Simulation summary

Within r2SCAN + spin-orbit coupling, triclinic C₈H₁₄CdO₁₂ [P-1] is found to have a valence spin splitting of 0.00 meV, a valence spin splitting coefficient α of 0.00 eV Å, a conduction spin splitting of 0.00 meV and a conduction spin splitting coefficient α of 0.00 eV Å.